Simulation summary

r²SCAN+rVV10 predicts that SiTeCl (C2/m, No. 12) has an electrons per atom (filled shells, Si 3p) of 2.4, an electrons per atom (filled shells, Te 5s) of 1.8, a band centre from the valence band top (filled shells, Te 5s) of -10.63 eV, an electrons per atom (filled shells, Te 5p) of 4.2, a band centre from the valence band top (filled shells, Te 5p) of -2.14 eV and an electrons per atom (filled shells, Cl 3p) of 5.4.
r2SCAN meta-GGA predicts that Sc3B (P63/mmc) has a density of 2.88 g/cm³, an energy above competing phases of 292 meV/atom, a cohesive energy of 4.61 eV/atom and a states at Fermi level of 0.66 per eV per atom.
r2SCAN meta-GGA gives clinopyroxene zinc metasilicate a shear modulus of 51.9 GPa, a Young's modulus of 130 GPa, a Poisson ratio of 0.25, a density of 4.24 g/cm³, a hydrostatic bulk modulus of 68.3 GPa and a universal anisotropy index of 1.5. In experiments on it, the bulk modulus is 75 GPa (clinopyroxene HT-C2/c). In experiments on ZnSiO3 (ilmenite, R-3), the density is 5.253 g/cm³ (X-ray density, powder X-ray diffraction).
Boltzmann equation in PET-MAD, on a structure that the potential relaxed and DFT didn't predicts that KLaZn$_2$As$_2$O (P4/nmm, No. 129) (temperature: 300) has a mean lattice thermal conductivity at 300 K by the Boltzmann equation in a learned potential of 3.26 W/(m K), a lattice thermal conductivity in its best direction at 300 K by the Boltzmann equation in a learned potential of 4.42 W/(m K), a lattice thermal conductivity in its worst direction at 300 K by the Boltzmann equation in a learned potential of 0.94 W/(m K), a ratio of the best direction's lattice thermal conductivity to the worst's at 300 K by the Boltzmann equation in a learned potential of 4.70, a mean lattice thermal conductivity with one isotope of each element at 300 K by the Boltzmann equation in a learned potential of 3.28 W/(m K) and a mean width of the phonons, as a share of their frequency, at 300 K by the Boltzmann equation in a learned potential of 2.13 %.
r²SCAN+rVV10 predicts that S$_5$I$_2$O$_{18}$ (C2/c, No. 15) has a nearest neighbours (S–O) of 1.42 Å and a nearest neighbours (I–O) of 1.99 Å.
r2SCAN meta-GGA gives KSbO$_2$ (C2/c, No. 15) (T/K = 300) a lattice thermal conductivity (a) of 1.9 W/(m K), a lattice thermal conductivity (b) of 0.82 W/(m K) and a lattice thermal conductivity (c) of 3.4 W/(m K).
HSE06 hybrid DFT gives Sc$_3$SeI$_4$Cl$_3$ (P3m1, No. 156) a calculated least direct gap of 2.71 eV, a calculated band gap with spin-orbit coupling of 2.43 eV and a calculated least direct gap with spin-orbit coupling of 2.43 eV.
r2SCAN meta-GGA predicts that the (100) surface of NiCu5 (C2/m) (11.3 Å film) has a mean distance to the nearest neighbour of 2.463 Å, a distance between the film's outermost nuclei of 9.927 Å and a shortest distance between two atoms of 2.428 Å.